Calculated properties

DD-RSH-CAM gives Al on Mg's site in Mg3ZnO4 (Pmmm) (site 1a at 0 0 0) a (+/0) CTL above the VBM of 6.77 eV and a (+/0) CTL below the CBM of 0.03 eV.
DFT-HSE06 predicts that an Au substitutional on La (Au_{La}) in a-La–O (40 at.% La and 60 at.% O) (mean over sites) (remark: this method failed its lab check; a learned potential made the glass) has a (0/2-) CTL above the VBM of 1.68 eV and a (0/2-) CTL below the CBM of 3.07 eV.
r²SCAN with HSE06 band edges predicts that a C substitutional on O (C_{O}) in CdSO₄·H₂O (P2₁/c) (site 4e at 0.11 0.74 0.61) has a (2+/+) CTL above the VBM of 1.94 eV, a (2+/+) CTL below the CBM of 3.68 eV, a (+/0) CTL above the VBM of 2.75 eV, a (+/0) CTL below the CBM of 2.87 eV, a (0/-) CTL above the VBM of 3.69 eV and a (0/-) CTL below the CBM of 1.93 eV.
r²SCAN with HSE06 band edges gives a Zr substitutional on Y (Zr_{Y}) in huntite-type YAl₃(BO₃)₄ a (+/0) CTL above the VBM of 4.74 eV, a (+/0) CTL below the CBM of 2.63 eV, a (0/-) CTL above the VBM of 6.46 eV, a (0/-) CTL below the CBM of 0.91 eV, a (-/2-) CTL above the VBM of 6.52 eV and a (-/2-) CTL below the CBM of 0.85 eV.